Calculated properties

Zr$_8$C$_3$N$_4$ (R-3m, no. 166) by r2SCAN meta-GGA => calculated energy band gap 0.0 eV